Computed values

Q: What does r2SCAN with the coupling to phonons give for N4OTi5 [I4/m, No. 87] (spin-orbit: if heavy)?
A: The r2SCAN electronic specific heat coefficient γ, including any spin-orbit correction is 14.43 mJ/(mol K²).

Task: estimate the r2SCAN with the coupling to phonons result for Zr6N5 [C2/m] (spin-orbit: if heavy).
Answer: r2SCAN electronic specific heat coefficient γ, including any spin-orbit correction 17.72 mJ/(mol K²)

Q: What does Eliashberg theory (on r2SCAN's linear response, with PBEsol's spin-orbit correction) give for Zr6ZnTe2 [P-62m]?
A: The r2SCAN electronic specific heat coefficient γ, including any spin-orbit correction is 10.57 mJ/(mol K²), the T_c (anisotropic Eliashberg, r2SCAN, any SOC correction included) is 0.0 K, the electron-phonon coupling parameter λ_el-ph is 0.29, the superconducting critical temperature T_c from the isotropic Eliashberg equations is 0.0 K, the product λ⟨ω²⟩ of EPC constant and mean square phonon frequency in r2SCAN, with any SOC correction is 88 meV² and the logarithmic moment ω_log of the Eliashberg spectral function at the r2SCAN level, after any spin-orbit correction is 15.6 meV.

Task: estimate the r2SCAN with the coupling to phonons result for Sc5O4N [I4/m] (spin-orbit: if heavy).
Answer: r2SCAN electronic specific heat coefficient γ, including any spin-orbit correction 13.97 mJ/(mol K²)